First-principles data

(101) tetragonal TbCu4Al8 surface in I4/mmm, Al-terminated, with Cu2Al2 beneath by r²SCAN => vacuum work function 4.32 eV
(111) η-Ti3NiAl2O surface, terminated by half a plane of Ti, with NiO3 beneath by r²SCAN => vacuum work function 3.16 eV
HfTi2Pd4Sb4 in I-42m, (101) surface, ending in half a plane of Sb over Pd by r²SCAN => vacuum work function 4.36 eV
La4Sb3 in I-43d, (211) surface, ending in La over La and Sb by r2SCAN+rVV10 => vacuum work function 2.37 eV
(100) monoclinic Hf2Zr3C5 surface in C2/m, 14.2 Å thick by HSE => vacuum work function 3.59 eV
(0001) trigonal U2N2Se surface in P-3m1, Se-terminated, with U beneath by r²SCAN => vacuum work function 5.61 eV
(20-1) monoclinic Pd2RhTe4 surface in C2/m, Te-terminated, with Pd beneath by r²SCAN => vacuum work function 4.84 eV
Ca3Ni3Au2 in R-3m, (10-17) surface, no spin by r²SCAN => vacuum work function 3.13 eV
(11-20) WC-type OsB surface by r²SCAN => vacuum work function 4.84 eV